DFT results

* SrBi2SnS6 (R3): r²SCAN+rVV10 distance to the convex hull 90 meV/atom, atomisation energy per atom 3.70 eV per atom, D_calc 5.13 g/cm3, ΔE_f with SOC -0.737 eV per atom